crystal, space group, method, result
TiAl(101) on AlF3(01−12) (rhombohedral trifluoride structure), -, r²SCAN+rVV10 with HSE06 band edges, electron barrier height 2.36 eV
C2H6MgO6, "Pbca, orthorhombic", r²SCAN + SOC, valence-band spin splitting 0.00 meV; spin-splitting coefficient αVB 0.00 eV Å; energy separation of the spin-split conduction bands 0.00 meV; spin-splitting coefficient αCB 0.00 eV Å
U2PtAl3, P63/mmc, r2SCAN, width of the hyperbolic region 0.00 eV; mean imaginary part of the interband dielectric function from 800 to 2500 nm 46
cisplatin (Cl2H6N2Pt), -, r²SCAN+rVV10, ΔE(VB1–VB2) 1.01 eV
CsRbCa2As2, P4mm, HSE06, calculated band-gap energy 2.05 eV
La2Ni12Cu5 intermetallic, "R-3m, rhombohedral", r2SCAN, V/N 13.0 A^3/atom
O6SbTiY, "P312, trigonal", r2SCAN, phonon cutoff frequency 731 cm^-1; highest Γ-point LO phonon wavenumber 731 cm^-1; phonon band centre 379 cm^-1; equivalent Debye temperature for the first phonon frequency moment 726 K; widest phononic band gap 9 cm^-1; vibrational zero-point energy 70.4 meV atom⁻¹
La2Sc intermetallic, "C2/m, monoclinic", r2SCAN, ΔE_hull 51 meV atom⁻¹; cohesive energy of the solid 3.91 eV atom⁻¹; mass per unit volume 5.28 g/cc